1. ZrRuN₂ [R3̄m]: PET-OMat-S (machine-learned potential) volume of the conventional unit cell (hexagonal axes, Z = 3) 128.3 Å³
2. SnSi₁₁ [Pmm2]: SevenNet-0 (machine-learned potential) volume of the conventional unit cell (12 atoms) 255.2 Å³
3. diamond cubic Si [Fd-3m]: rVV10 volume of the conventional unit cell 165.0 Å³, number of atoms in the cell 8, volume per atom 20.63 Å³
4. Ga₂AlAs₃ [I4̄m2]: PBEsol volume of the conventional unit cell 273.5 Å³, number of formula units Z 2
5. anatase TiO₂ [I4₁/amd]: LDA volume of the conventional unit cell 132.6 Å³, number of atoms in the cell 12, volume per atom 11.05 Å³
6. K₂CdSnS₄ [I4̄2m]: HSEsol volume of the conventional unit cell 397.3 Å³, number of formula units Z 2, volume per atom 24.83 Å³
7. Ag₂SiO₃ [P2₁2₁2₁]: r2SCAN volume of the conventional unit cell 322.5 Å³, number of atoms in the cell 24
8. CrTiN₂ [I4₁/amd]: r2SCAN volume of the conventional unit cell 147.4 Å³, number of atoms in the cell 16